{"formula": "MnP2O7", "sg": "P-1", "xc": "HSE06", "max. abs. magnetic moment per Mn atom (within atomic spheres) [μB]": 2.58}
{"formula": "CaPdGaSn", "sg": "R3m", "xc": "r2SCAN", "σ_abs/V for a small spherical nanoparticle in water at λ = 400–700 nm [μm²/μm³]": 24, "σ_abs/V for a small spherical nanoparticle in water at λ = 700–1350 nm [μm²/μm³]": 7.1}
{"formula": "Al(001) on CaCO3(10−14) (calcite structure)", "xc": "r2SCAN+rVV10 with HSE06 band edges", "n-type barrier height [eV]": 2.72}
{"formula": "HfIr2Pd", "sg": "P4/mmm", "xc": "r2SCAN", "11 component of the elastic stiffness tensor in Voigt notation [GPa]": 411, "12 component of the elastic stiffness tensor in Voigt notation [GPa]": 172, "13 component of the elastic stiffness tensor in Voigt notation [GPa]": 205, "33 component of the elastic stiffness tensor in Voigt notation [GPa]": 386, "44 component of the elastic stiffness tensor in Voigt notation [GPa]": 181, "66 component of the elastic stiffness tensor in Voigt notation [GPa]": 174}
{"formula": "VCrB", "sg": "Cmcm", "xc": "r2SCAN", "V 3d PDOS per atom integrated over occupied states": 3.9, "EF-referenced center of mass of the occupied V 3d partial DOS [eV]": -2.53, "Cr 3d PDOS per atom integrated over occupied states": 5.0, "EF-referenced center of mass of the occupied Cr 3d partial DOS [eV]": -2.36, "B 2p PDOS per atom integrated over occupied states": 2.6, "EF-referenced center of mass of the occupied B 2p partial DOS [eV]": -4.77}
{"formula": "zirconium monosilicide (010) on a nickel monosilicide (001) substrate", "xc": "r2SCAN+rVV10", "work of separation [J/m2]": 2.80, "minimum atom–atom distance between film and substrate [Å]": 2.24, "Φ(ZrSi) − Φ(NiSi) [eV]": -0.0158}
{"formula": "ordered PtS1.6Se0.4", "sg": "P-3m1", "case": "at 1.5 GPa", "xc": "SevenNet-0+D3(BJ) (machine-learned potential)", "volume per atom [Å³ per atom]": 17.7}
{"formula": "Ti3Rh2In3", "sg": "P-62m", "xc": "r2SCAN", "remark": "metallic, and in good metals electrons carry most of the heat", "κe (Wiedemann–Franz, 300 K) [W m-1 K-1]": 13, "B/G": 2.16, "longitudinal sound velocity [km s⁻¹]": 5.18, "speed of sound (transverse waves) [km s⁻¹]": 2.77, "Debye-averaged speed of sound [km s⁻¹]": 3.09, "θD [K]": 354, "theoretical minimum κL [W m-1 K-1]": 0.88}
{"formula": "BaLaZn2Si2", "sg": "P-3m1", "case": "-1% biaxial strain in the (0001) plane", "xc": "HSE06", "volume per atom [Å³ per atom]": 24.4}
{"formula": "PbGa2O4", "sg": "Ama2", "xc": "r2SCAN", "E_hull [meV atom⁻¹]": 1, "energy of cohesion [eV/atom]": 4.68, "ρ [g/cm3]": 6.43, "ΔHf (incl. SOC) [eV/atom]": -1.803}
{"formula": "t-lanthanum orthovanadate", "case": "F_O defect", "xc": "r2SCAN with HSE06 band edges", "PL FWHM (300 K, hole capture, initial charge 0) [eV]": 0.75}
{"formula": "La2Cu2O5", "sg": "C2/m", "xc": "r2SCAN+U", "largest magnetic moment from the spin density integrated over an atomic sphere [μB]": 0.56}